Simulation summary

[DFT-PBEsol] fcc Ir (Fm-3m) (remark: doubtful): stiffness matrix element C12 = 262.4 GPa [lab value: C12 242 GPa (single crystal, 300 K)]
[DFT-PBEsol] cobalt monogermanide (CoGe) (Pm-3m): stiffness matrix element C12 = 153.9 GPa, stiffness matrix element C44 = 37.51 GPa, maximum atom-resolved spin moment = 0.722 Bohr magnetons, Drude plasma energy ħω_p averaged over directions = 5.951 eV, ρ × λ (directional average) = 9.101 10⁻¹⁶ Ω m², Poisson's ratio (Hill) = 0.408